First-principles data

According to r²SCAN, monoclinic Pd₄In₂SnSb (palladium indium tin antimonide) [Pm, #6] has a volume of the conventional unit cell (8 atoms) of 155.1 Å³.
According to GGA-PBE, In2AlN3 [P-3m1] has a unit cell volume (6 atoms) of 68.94 Å³.
According to GGA-PBE, monoclinic Hf₂TiO₆ (hafnium titanium oxide) [P2₁/c, #14] has a cell volume of 214.4 Å³ and a number of formula units Z of 2.
According to r²SCAN, rhombohedral Rb₄SeTe [R3̄m, #166] has a unit cell volume (hexagonal axes) of 859.8 Å³ and a number of formula units Z of 3.
According to HSEsol, trigonal Sc₂HfIr₂ intermetallic [P3̄m1, #164] has a cell volume V (5 atoms) of 96.31 Å³.
At the PET-OMAD-S (machine-learned potential) level, tetragonal Ga₂VPO₈ [P4̄, #81] shows a volume of the conventional unit cell (Z = 1) of 202.0 Å³.
At the GGA-PBEsol level, monoclinic Sc₃Au₂Zn₂In₂ intermetallic [Cm, #8] shows a unit cell volume (Z = 2) of 338.4 Å³.
At the GGA-PBEsol level, trigonal ZnLaPt₂Al₂ intermetallic [P3̄m1, #164] shows a cell volume V (Z = 1) of 111.4 Å³.
At the r2SCAN0 level, triclinic Ca₇Hg(O₂)₈ [P1, #1] shows a unit cell volume (24 atoms) of 298.6 Å³ and a volume per atom of 12.44 Å³.
At the GGA-PBEsol level, orthorhombic Zr₂FeRh intermetallic [Cmmm, #65] shows a cell volume V (16 atoms) of 261.9 Å³.
According to r²SCAN, tetragonal InOsO₄ (indium osmium oxide) [I4₁md, #109] has a volume of the unit cell of 284.2 Å³ and a number of atoms in the cell of 24.
According to GGA-PBEsol, Sb [Pm-3m] has a cell volume V of 28.79 Å³, a number of atoms in the cell of 1 and a volume per atom of 28.79 Å³.
At the r²SCAN level, BiRh2Te3 [Pm] shows a unit cell volume of 146.0 Å³ and a number of atoms in the cell of 6.
According to r²SCAN, monoclinic SrNb₂O₃(PO₄)₂ [Cm, #8] has a volume of the conventional unit cell of 442.9 Å³ and a number of formula units Z of 2.
At the GGA-PBEsol level, WNbCN [Pmma] shows a cell volume V of 82.52 Å³ and a number of formula units Z of 2.
According to PET-OMAD-S (machine-learned potential), monoclinic Al₁₀As₂Sb₅P₃ [Pm, #6] has a unit cell volume of 498.9 Å³ and a number of formula units Z of 1.
At the rev-vdW-DF2 level, hexagonal GeSiC₂ [P6̄m2, #187] shows a unit-cell volume (4 atoms) of 59.93 Å³.
According to r²SCAN, In2AlP2As [P1] has a unit cell volume (6 atoms) of 147.7 Å³.
At the MACE-MPA-0+D3(BJ) (machine-learned potential) level, trigonal CaH₂CdO₂Cl₂ [P3m1, #156] shows a cell volume (8 atoms) of 124.3 Å³.
According to rev-vdW-DF2, rhombohedral VSTe [R3̄m, #166] has a cell volume V (hexagonal axes, 18 atoms) of 381.7 Å³.
At the SG4 level, tetragonal LaCo₂B₂ (lanthanum cobalt boride) [I4/mmm, #139] shows a volume of the unit cell of 127.6 Å³ and a number of formula units Z of 2.
At the r2SCAN+rVV10 level, orthorhombic C₅H₆O₂ [P2₁2₁2₁, #19] shows a cell volume (Z = 4) of 433.7 Å³.
At the r2SCAN+U level, orthorhombic CuCo₂O₃(OH) [Pmn2₁, #31] shows a unit cell volume of 140.5 Å³ and a number of formula units Z of 2.
At the PET-OMat-S (machine-learned potential) level, orthorhombic CsHg₂GaSe₄ (cesium mercury gallium selenide) [I222, #23] shows a unit cell volume (Z = 2) of 563.4 Å³.
At the SevenNet-l3i5 (machine-learned potential) level, SrLa2Cu2O6 [I4/mmm] shows a unit cell volume of 300.0 Å³ and a number of atoms in the cell of 22.
According to Stillinger-Weber (force field), Cd3SSeTe [Imm2] has a unit-cell volume of 343.7 Å³ and a number of formula units Z of 2.
At the HSE level, cubic Li₉NSe₃ [Pm3̄m, #221] shows a unit-cell volume of 183.1 Å³, a number of atoms in the cell of 13 and a volume per atom of 14.09 Å³.
At the rVV10 level, hexagonal MoSTe [P6̄m2, #187] shows a unit cell volume of 133.1 Å³, a number of formula units Z of 2 and a volume per atom of 22.18 Å³.
According to r²SCAN, tetragonal BiAg₂GaS₄ (bismuth silver gallium sulfide) [I4̄, #82] has a volume of the unit cell (Z = 2) of 395.8 Å³ and a volume per atom of 24.74 Å³.
At the PBE+D3(BJ) level, CsCl-type LiHg [Pm-3m] shows a volume of the conventional unit cell of 34.29 Å³, a number of atoms in the cell of 2 and a volume per atom of 17.14 Å³.
According to MACE-MPA-0 (machine-learned potential), tetragonal Sr₂ZnN₂ (strontium zinc nitride) [I4/mmm, #139] has a unit-cell volume of 194.1 Å³ and a number of formula units Z of 2.
According to PET-OMAD-S (machine-learned potential), monoclinic LaAlO₃ (lanthanum aluminum oxide) [P2₁/m, #11] (remark: doubtful: it relaxed to a cell whose proportions differ from the given one's by over 8%) has a volume of the conventional unit cell of 146.7 Å³ and a number of formula units Z of 2.